Calculations on the 119Sn Mössbauer spectrum of Ca3AuSn3 (C2/m) with DFT-r2SCAN yield a mean isomer shift δ with respect to CaSnO3 or SnO2 of 1.93 mm/s.
Calculations on CrFeCoO4 (Imma) with r2SCAN+U and HSE06 yield a high-frequency dielectric constant ε∞ of 5.22, a phonon contribution to the static permittivity of 5.23, a n of 2.29, a linear birefringence of 0.110, a below-bandgap Fresnel reflectance of 0.153 and an electronic contribution to the polarizability of 10.2 Å³ per formula unit.
Calculations on InLaS2 (P63/mmc) with DFT-HSE06 yield a computed lowest direct band-gap energy E_dir of 2.579 eV and a hole eff. mass (directional harmonic avg.) of 0.359 m_0.
With DFT-r2SCAN, we obtain for Al2Pd2La (P4/nmm) a color coordinate L* of 82, a redness (a*) of -1, a b* (CIELAB color) of 10 and a CIELAB chroma C* of 10.
With r2SCAN+rVV10, we obtain for melt-quenched amorphous As–Te–Se (5 at.% As, 80 at.% Te and 15 at.% Se) (remark: a learned potential made the glass) a harmonic specific heat at 100 K of 0.178 J/(g K), a harmonic specific heat at 150 K of 0.195 J/(g K), a harmonic specific heat at 200 K of 0.202 J/(g K), a harmonic specific heat at 250 K of 0.205 J/(g K), a harmonic specific heat at room temperature of 0.207 J/(g K) and a harmonic specific heat at 400 K of 0.209 J/(g K).
Calculations on GeSi2N4 (Fd-3m) (at 5 GPa) with DFT-r2SCAN yield a lattice parameter a of 7.844 Å, a density ρ of 5.087 g/cm³, a mean nearest-neighbour distance of 1.860 Å, a shortest center-to-vertex distance in the Si coordination polyhedron of 1.876 Å, a longest Si–X distance (X = first-shell neighbor) of 1.876 Å and a ΔV/V of -1.645 %.
Calculations on CeB12H12 (P31c) with DFT-r2SCAN yield a VB effective density of states at room temperature of 1.2e+21 per cm³ and an energy separation to the next valence band of the same spin of 0.00 eV.
With DFT-r2SCAN, we obtain for Al3NbTi2 (Cmmm) an imaginary dielectric function ε2 (interband only) at 0.5 eV of 67, an imaginary dielectric function ε2 (interband only) at 0.75 eV of 37, an imaginary dielectric function ε2 (interband only) at 1 eV of 28, an imaginary dielectric function ε2 (interband only) at 1.25 eV of 24, an imaginary dielectric function ε2 (interband only) at 1.5 eV of 21 and an imaginary dielectric function ε2 (interband only) at 2 eV of 17.
Calculations on IrNi2ZnO6 (R3) (at a temperature of 300 K) with r2SCAN+U yield a lattice thermal conductivity along the a axis within a single 100 nm grain of 4.5 W/(m·K), a κL along b in a single 100 nm grain of 4.5 W/(m·K) and a lattice contribution to the thermal conductivity along c within one grain of size 100 nm of 4.2 W/(m·K).
With DFT-r2SCAN, we obtain for IrMg2Sc (Cmcm) an avg. Bader vol. (Sc) of 13.2 Å^3, an avg. Bader vol. (Mg) of 7.8 Å^3 and an avg. Bader vol. (Ir) of 49.5 Å^3.
With DFT-PBEsol, we obtain for CuAgCl6 (R-3) a D(E) averaged from about 0.2 eV below to about 0.2 eV above EF of 0.783 states/eV per atom.
Calculations on U3NaO5S3 (P-62m) with DFT-r2SCAN yield an electric field gradient Vzz at Na of -0.78 ×10²¹ V/m², an asymmetry parameter of the electric field gradient at Na of 0.00, an unsigned quadrupole coupling constant (QCC) of Na of 1.97 MHz, a frequency of the uppermost Na NQR line of 0.985 MHz, an electric field gradient Vzz at S of -3.56 ×10²¹ V/m² and an asymmetry parameter of the electric field gradient at S of 0.79.
Calculations on PtSiSb (Pbca) with r2SCAN + spin-orbit coupling (remark: The undoped crystal's own electrons and holes change the coefficient by 10 μV/K or more up to 10¹⁸ per cm³ at 300 K, up to 10¹⁹ at 600 K and up to 10²⁰ at 900 K, and the second set's often at heavier doping and lower temperature too. Those values hang on the gap, and on giving electrons and holes the same relaxation time. HSE06 gives these bands a gap of 0.40 eV) yield an intrinsic c-axis thermopower at room temperature of 428 μV K⁻¹, an intrinsic c-axis thermopower at 600 K of 290 μV K⁻¹ and an intrinsic c-axis thermopower at 900 K of 189 μV K⁻¹.
Calculations on AsIO5 (Cc) with DFT-r2SCAN yield an electron band mass of 0.76 m_0.
Calculations on B4P3Sb (P3m1) with HSE12s yield a computed lowest direct band-gap energy E_dir of 1.937 eV.
With r2SCAN+rVV10, we obtain for ZrTl4S4 (P-1) an elastic stiffness C11 of 61.7 GPa, an elastic stiffness C12 of 9.4 GPa, an elastic stiffness C13 of 11.9 GPa, an elastic stiffness C22 of 61.8 GPa, an elastic stiffness C23 of 11.9 GPa and an elastic stiffness C33 of 63.9 GPa.
With DFT-HSE06, we obtain for the (001) surface of SrCaCoP2O8 (P-1) (outermost layer Co, subsurface O, from the bulk band edges) a valence band maximum below the vacuum level of 6.10 eV.
Calculations on La2NIBr2 (C2/m) with r2SCAN+rVV10 yield an electron band mass of 2.40 m_0.
Calculations on ScLiCl4 (P2/m) with r2SCAN+rVV10 yield a hull distance of 17 meV/atom, an energy of cohesion of 4.21 eV atom⁻¹ and a density ρ of 2.39 g/cm³.
Calculations on CaSi (Cmcm) with DFT-r2SCAN yield a worst-axis resistivity scaling figure of merit ρ0 × λ of 70.4 ×10⁻¹⁶ Ω m².
With DFT-r2SCAN, we obtain for Ag3ZrF7 (Cm) a computed energy gap of the non-polar reference of 1.31 eV.
Calculations on the (10-14) surface of Ga3Li2SbO8 (R-3m) with DFT-r2SCAN yield a surface formation energy of 1.33 J m⁻².
Calculations on CuNiLaAs2 (I-4m2) with DFT-r2SCAN yield a formation energy from the elements of -0.81 eV atom⁻¹.
Calculations on the (101) surface of CuNiBaAs2 (I-4m2) (outermost layer half a layer of Ba, subsurface Ni) with DFT-r2SCAN yield a work function Φ of 2.63 eV.
Calculations on InNi4Pt (P-6m2) with OFR2 yield a net magnetization of 0.15 Bohr magnetons per atom.
Calculations on SnNiAgS4 (Imma) with DFT-r2SCAN yield a bulk modulus K of 80 GPa.
Calculations on WCa2O5 (C2) with DFT-r2SCAN yield a specific isochoric heat capacity cv at T = 298 K of 0.443 J/(g K).
Calculations on CuAg2Pt (Cmmm) with DFT-HSE06 yield a lowest zone-center optical phonon frequency (negative if imaginary) of 56.25 cm-1.
Calculations on UPbTl2Br8 (P-1) with r2SCAN+U yield an electron occupation of the 6d subshell per uranium atom of 2.2, an electron occupation of the 5f subshell per uranium atom of 2.8, a VBM-referenced center of mass of the occupied U 5f partial DOS of -0.78 eV, an electron occupation of the 4p subshell per bromine atom of 5.3 and a VBM-referenced center of mass of the occupied Br 4p partial DOS of -1.76 eV.
With r2SCAN+rVV10, we obtain for melt-quenched amorphous Ge–Sb–Se–S (35 at.% Ge, 31 at.% Sb, 25 at.% Se and 9 at.% S) (remark: a learned potential made the glass; its conductivities tend to be high) a Cahill-Pohl minimum thermal conductivity at room temperature of 0.36 W/(m·K), a Cahill minimum lattice thermal conductivity κ_min at high temperature of 0.36 W/(m·K), a longitudinal acoustic velocity of 2.84 km s⁻¹ and a transverse sound velocity of 1.59 km s⁻¹.
With DFT-r2SCAN, we obtain for RbAcF4 (P4/mmm) a mean atomic volume of 19.6 Å³/atom.
With DFT-r2SCAN, we obtain for Os2Si3 (Pbcn) a hole effective mass along the b axis of 0.21 m_0, a hole effective mass along a of 0.72 m_0 and an effective mass of holes in the c direction of 0.76 m_0.